DFT results

PET-OMat-S (machine-learned potential) predicts that trigonal Co2 O6 Sb1 (space group P$\bar{3}$1m, trigonal) has a conventional cell volume of 87.60 Å³ and a number of atoms in the cell of 9.

PBE+D3(BJ) predicts that trigonal Mo1 Nb1 S8 W2 (space group P3m1, trigonal) has a conventional cell volume (Z = 1) of 211.4 Å³ and a volume per atom of 17.62 Å³.